Task: estimate the r2SCAN result for Sc₂RhSi₃ (P6₃/mmc, #194).
Answer: formation enthalpy -0.88 eV atom⁻¹

Q: What does HSE06 give for Sc₂O₂S (scandium oxysulphide) (P6₃/mmc, #194)?
A: The calculated band-gap energy is 3.19 eV.

Q: What does r2SCAN give for CdZnSi2P4 (I-4) (at 300 K)?
A: The wavenumber below which modes carry 50% of the heat in a polycrystal with 100 nm grains is 65 cm-1 and the wavenumber below which modes carry 90% of the heat in a polycrystal with 100 nm grains is 199 cm-1.

Task: estimate the r²SCAN+rVV10 result for C13H14N3O4P (C2).
Answer: formation enthalpy -0.42 eV atom⁻¹

Task: estimate the r2SCAN result for a sheet of ZrSeHI (two layers, turned 180°, Se over I) (remark: doubtful).
Answer: ionization energy 3.04 eV

Task: estimate the HSE06+SOC result for p-type transport in Zn₃GaB₆PO₁₂ (R3m, #160).
Answer: maximum PF/τ at 300 K 25 ×10¹⁰ W/(m K² s), maximum PF/τ at 600 K 26 ×10¹⁰ W/(m K² s) and maximum PF/τ at 900 K 22 ×10¹⁰ W/(m K² s)

Q: What does r²SCAN+U+rVV10 give for Ca2PbCoCl8 (P2/m)?
A: The E_hull is 57 meV atom⁻¹, the density is 3.31 g cm⁻³ and the SOC-corrected formation energy is -1.896 eV atom⁻¹.

Q: What does r²SCAN+rVV10 with HSE06 band edges give for Li on Cd's site in Hg3CdS4 (Pmn21) (in the growth that favours it most)?
A: The energy of formation for net charge +1 with the electron chemical potential at the VBM is 0.46 eV and the energy of formation for net charge -1 with the electron chemical potential at the VBM is 0.89 eV.

Q: What does PBEsol give for Sr2Rh3Al (R-3m)?
A: The in-plane ρ_0 × λ (⊥ c) is 17.62 10⁻¹⁶ Ω m², the ρλ product along [001] is 17.84 10⁻¹⁶ Ω m², the Voigt-Reuss-Hill Poisson ratio ν_VRH is 0.322, the longitudinal sound velocity v_l (polycrystalline) is 4.603 km/s, the v_t (polycrystal) is 2.358 km/s and the Debye temperature from elastic wave velocities is 296.1 K.

Task: estimate the r²SCAN+rVV10 result for Ba₄Hf₃S₁₀ (I4/mmm, #139).
Answer: E_hull 10 meV atom⁻¹, cohesion energy 5.71 eV atom⁻¹, density 5.35 g cm⁻³ and SOC-corrected formation energy -2.193 eV atom⁻¹

Q: What does r²SCAN+rVV10 give for Be₂Br₃Cl (Cm, #8)?
A: The electron DOS mass m_de is 0.57 m_e, the N_C (300 K) is 1.1e+19 cm⁻³, the splitting between the lowest and second-lowest conduction bands is 0.11 eV, the effective mass of holes is 3.6 m_e, the DOS effective mass m*_DOS (holes) is 4.8 m_e and the VB effective density of states at 300 K is 2.6e+20 cm⁻³.

Q: What does r²SCAN+rVV10 give for MgCd₂ZnSe₄ (I4̄, #82)?
A: The bulk modulus B is 56 GPa.

Q: What does r²SCAN+rVV10 give for V(110)/ZrO₂(1̄11) (baddeleyite type)?
A: The interfacial distance is 1.28 Å.

Task: estimate the r²SCAN+rVV10 result for LiAl6Si (R-3m).
Answer: density 1.89 g cm⁻³, E_compound − E_competing phases 207 meV atom⁻¹, cohesion energy 3.50 eV atom⁻¹ and DOS at the Fermi level 0.03 per eV per atom

Task: estimate the HSE12 result for CuAl2-type AgIn₂.
Answer: min. optical phonon freq. at Γ (imag. as negative) 52.94 cm-1

Task: estimate the r2SCAN result for InTi₃S₆ (R3̄, #148).
Answer: bare Drude plasma energy 2.17 eV, minimum principal-axis bare plasma energy ħω_p,min 0.72 eV, lowest plasmon frequency 0.72 eV, spectral width of the transmission window above the plasmon 0.11 eV, solar absorptance α_s (opaque) 67 % and T_lum (film thickness 10 nm) 51 %

Task: estimate the r²SCAN with HSE06 band edges result for a film of Sr on GaP(110) (remark: this method failed a lab check: a barrier's change between two contacts on one III–V crystal; this method failed a lab check: a barrier's change between two nitrides or other such compounds on Si or Ge).
Answer: E_c − E_F at the interface 1.07 eV and E_F − E_v at the interface 1.16 eV

Task: estimate the r²SCAN+rVV10 result for CsHgPo (Immm, #71).
Answer: imaginary part of the interband dielectric function at 0.5 eV 6.4, imaginary part of the interband dielectric function at 0.75 eV 4.2, imaginary part of the interband dielectric function at 1 eV 3.2, imaginary part of the interband dielectric function at 1.25 eV 3.3, imaginary part of the interband dielectric function at 1.5 eV 4.8 and imaginary part of the interband dielectric function at 2 eV 6.3

Task: estimate the MACE-MPA-0 (machine-learned potential) result for SrB₂ZrS₃O₃ (P1, #1).
Answer: min. optical phonon freq. at Γ (imag. as negative) 82.40 cm-1

Q: What does r2SCAN give for the (100) surface of ScHf₆N₈ (Fm3̄m, #225)?
A: The H₂ adsorption energy ΔE_ads in the molecular state from r2SCAN is -0.19 eV.

Q: What does r2SCAN give for the (001) surface of Mn₂Ni₄GaAl (P4/mmm, #123) (outermost layer a half-occupied layer of MnGa, subsurface 2 Ni)?
A: The electron work function is 4.08 eV.

Q: What does r2SCAN give for CoSbSe (Pbca, #61)?
A: The bulk modulus B is 112 GPa.

Q: What does r²SCAN+D3(BJ) give for BeO2 (Pa-3)?
A: The CBM effective mass is 1.71 m_e.

Q: What does r2SCAN give for one titanium and one zinc atom with their lattice sites swapped in tetragonal dizinc titanate (charge: 0)?
A: The site-exchange energy for two neighboring atoms is 0.49 eV.

Task: estimate the r2SCAN result for Mg3SeS2 (Cc).
Answer: formation enthalpy -1.58 eV atom⁻¹

Q: What does PET-OMat-S (machine-learned potential) give for LaCu₃ (R3̄m, #166)?
A: The Hill shear modulus is 22.24 GPa, the isotropic Young's modulus in the Voigt–Reuss–Hill (VRH) scheme is 60.63 GPa, the C11 is 129.9 GPa, the C12 is 67.25 GPa, the C13 is 49.58 GPa and the C33 is 90.55 GPa.

Task: estimate the r²SCAN+rVV10 result for Rb5PtO2Se (P4/mmm).
Answer: net spin moment 0.00 μB per atom

Task: estimate the r2SCAN result for the (001) surface of LaPtSn3 (Cmmm) (ending in LaSn over PtSn2 and, on the other side, ending in PtSn2 over LaSn).
Answer: averaged surface energy E_surf 1.00 J m⁻² and mean direction-averaged surface stress (tensile positive) 0.8 N/m

Q: What does r2SCAN give for Sc₂AlSnC (P4/mmm, #123) (remark: metallic, and in good metals electrons carry most of the heat)?
A: The Pugh's ductility index (B/G) is 1.61, the P-wave velocity V_P is 6.46 km/s, the S-wave velocity V_S is 3.76 km/s, the average sound speed v_avg is 4.17 km/s, the Debye temperature θ_D is 483 K and the minimum lattice thermal conductivity is 1.2 W/m-K.

Task: estimate the r²SCAN+rVV10 and r²SCAN result for Ba₂TeSe (R3̄m, #166).
Answer: Fröhlich coupling constant α for electrons 1.89, stabilisation energy of the electron polaron 38 meV, m*_pol (electron) 0.59 m_e, dimensionless Fröhlich hole–phonon coupling constant 2.30, E_bind of the hole polaron 46 meV and m* (hole polaron) 1.1 m_e

Q: What does r²SCAN+rVV10 give for CsRbPtSe₂ (Imm2, #44)?
A: The electron DOS mass m_de is 2.7 m_e, the N_C (300 K) is 1.1e+20 cm⁻³, the splitting between the lowest and second-lowest conduction bands is 1.75 eV, the effective mass of holes is 1.2 m_e, the DOS effective mass m*_DOS (holes) is 1.3 m_e and the VB effective density of states at 300 K is 3.7e+19 cm⁻³.

Q: What does r²SCAN+rVV10 shifted to the HSE06 gap give for C₂₄H₃₀Ho₂O₁₈P₆ (P1̄, #2)?
A: The RI (long-wavelength limit) is 1.70, the electronic dielectric constant is 2.88, the optical constant n at 589 nm is 1.73, the zero-frequency electronic birefringence Δn(0) is 0.180, the 589 nm birefringence is 0.204 and the Abbe number is 32.